Task: estimate the DFT (r2SCAN) result for Ba2NiPt6Si in R-3m.
Answer: R at λ = 450 nm 54 %, R at λ = 550 nm 54 %, R at λ = 633 nm 56 % and R at λ = 650 nm 57 %

Task: estimate the r2SCAN+rVV10 result for C11H19Cl2NO3RuS2 in P-1.
Answer: shortest H–C bond length 1.08 Å, shortest C–O bond length 1.25 Å, shortest N–C bond length 1.33 Å, shortest O–S bond length 1.49 Å, shortest Ru–O bond length 2.07 Å and shortest Ru–Cl bond length 2.39 Å

Task: estimate the r2SCAN+rVV10 result for C9H7AgN2 in P2_1.
Answer: splitting of the top two valence bands 0.00 eV

Q: What does DFT (r2SCAN) give for L21 InPd2Sc?
A: The CIE 1976 lightness is 65, the color coordinate a* is 12, the CIELAB b* is 0.00 and the CIE 1976 a,b chroma is 12.

Q: What does DFT (r2SCAN) give for Ni2Rh4IrPt in P4/mmm?
A: The Vzz(Rh) is -0.46 ×10²¹ V/m².

Task: estimate the DFT (r2SCAN) result for L21 AlCu2Sc.
Answer: magnetic moment 0.0 Bohr magnetons per atom

Q: What does DFT (r2SCAN) give for Al4Zn2Hf3 in C2/m?
A: The elastic stiffness C11 is 256 GPa, the elastic stiffness C12 is 68.1 GPa, the elastic stiffness C13 is 42.4 GPa, the elastic stiffness C22 is 240 GPa, the elastic stiffness C23 is 70.0 GPa and the elastic stiffness C33 is 250 GPa.

Q: What does DFT (r2SCAN) give for TiInO in P1?
A: The largest atomic magnetic moment is 0.69 μ_B, the volume magnetization μ0M is 0.00 T and the magnitude of the spin polarization at the Fermi level is 0.00 %.

Task: estimate the r2SCAN+U result for W12CuY11O48 in P1 (remark: the magnetic order is undecided).
Answer: largest atomic magnetic moment 0.61 μ_B, volume magnetization μ0M 0.13 T and lowest energy among non-FM spin configurations, referenced to FM -8 meV per magnetic atom

Task: estimate the hybrid DFT (HSE06) result for the (11-20) facet of InAgAu2Co in P3m1 (8.7-Å-thick slab).
Answer: calculated energy band gap 0.0 eV

Q: What does hybrid DFT (HSE06) give for W3HfTa in I4mm?
A: The calculated energy band gap is 0.0 eV.

Q: What does r2SCAN shifted to the HSE06 gap give for Al3MgLiH12 in P2_1/c?
A: The static index of refraction (electronic only) is 1.65, the ε_inf is 2.72, the refractive index at 589 nm is 1.68, the static electronic birefringence is 0.004, the birefringence at a wavelength of 589 nm is 0.005 and the Abbe number is 29.